Simulation summary

EuSnS2 (#26) was studied in r2SCAN+rVV10, where its unit cell volume equals 201.0 Å³ and its number of formula units Z equals 2.

CuPt (#123) was studied in LDA, where its unit cell volume (2 atoms) equals 25.78 Å³ and its volume per atom equals 12.89 Å³.

InAlN2 (R-3m) was studied in SCAN, where its unit cell volume (hexagonal axes) equals 124.6 Å³, its number of formula units Z equals 3 and its volume per atom equals 10.38 Å³.

CdZnSeTe (R3m) was studied in vdW-DF-C09, where its unit cell volume (hexagonal axes) equals 347.5 Å³, its number of formula units Z equals 3 and its volume per atom equals 28.96 Å³.

Within PET-OMat-S (machine-learned potential), TaNb2Co2Al7 (#8) is found to have a unit cell volume (24 atoms) of 364.1 Å³.

Within Stillinger-Weber (force field), Cd5SSe3Te (#44) is found to have a unit cell volume of 565.0 Å³ and a number of atoms in the cell of 20.

Within SevenNet-l3i5+D3(BJ) (machine-learned potential), ordered In0.75Ga0.25S (#8) is found to have a unit cell volume of 406.5 Å³ and a number of atoms in the cell of 16.

GdYAl2O6 (#155) was studied in GGA-PBE, where its unit cell volume (hexagonal axes, 30 atoms) equals 314.0 Å³ and its volume per atom equals 10.47 Å³.